Pt6FeMg in Fm-3m by r2SCAN -> cell volume V 475.5 Å³, number of formula units Z 4, volume per atom 14.86 Å³
Be2V3 in P4/mbm by r2SCAN -> cell volume V 114.3 Å³, number of atoms in the cell 10
Bi2Zr5O13 in P21/c by r2SCAN -> cell volume V (Z = 4) 1049 Å³
Ga3Er in Pm-3m by r2SCAN -> cell volume V (Z = 1) 74.28 Å³, volume per atom 18.57 Å³
GaAl2As2Sb in Pm by PBEsol -> cell volume V 295.9 Å³, number of formula units Z 2
Zn2AuNb in Cmmm by PBEsol -> cell volume V 123.5 Å³, number of formula units Z 2, volume per atom 15.44 Å³
ZnCaO2 in Pna21 by r2SCAN -> cell volume V (Z = 4) 226.2 Å³
MnW5V6 in Immm by r2SCAN -> cell volume V 340.6 Å³, number of atoms in the cell 24
HfTi2CrN4 in R3m by PBEsol -> cell volume V (hexagonal axes, Z = 3) 230.6 Å³
K2NbBr6 in P21/c by r2SCAN+rVV10 -> cell volume V 563.2 Å³, number of atoms in the cell 18
GaCuAg in P3m1 by optB88-vdW -> cell volume V 46.92 Å³, number of atoms in the cell 3
L10 CuAu by PBEsol -> cell volume V (2 atoms) 28.41 Å³